[HSE06 with spin-orbit coupling where it matters, at 300 K] Ba2ZnSb2 [Ibam]: valence-band DOS effective mass m_d* from HSE06 = 0.62 mₑ